{"formula": "Na2Ni3O6", "sg": "C2/m, monoclinic", "case": "temperature: 300", "xc": "Boltzmann equation in the hybrid HSE06", "remark": "without scattering by spins", "average lattice thermal conductivity at 300 K from the Boltzmann transport equation (HSE06) [W/(m K)]": 11.59, "HSE06 Boltzmann-transport lattice thermal conductivity κl along the poorest-conducting direction at 300 K [W/(m K)]": 4.18, "κL anisotropy (max/min) at 300 K from the HSE06 phonon BTE": 3.73}
{"formula": "C36 TaZn2", "xc": "r2SCAN meta-GGA", "shear elastic modulus [GPa]": 104, "Young's modulus (Y) [GPa]": 260, "Poisson's ratio": 0.24, "density [g/cm3]": 11.9, "hydrostatic bulk modulus [GPa]": 169, "Ranganathan–Ostoja-Starzewski anisotropy index": 0.00}
{"formula": "ordered Cd0.2Hg0.8S0.4Se0.6", "sg": "Imm2, orthorhombic", "xc": "PET-MAD-S 1.6 (machine-learned potential)", "heat of formation [eV/atom]": -0.34}
{"formula": "BaTi(PO4)2", "sg": "P-3m1, trigonal", "xc": "r2SCAN meta-GGA", "slope of Eg versus pressure [meV/GPa]": 13.9, "calculated bandgap volume deformation potential αV [eV]": -0.97, "calculated logarithmic volume derivative of the minimum direct bandgap [eV]": -1.46, "hydrostatic bulk modulus [GPa]": 69.7}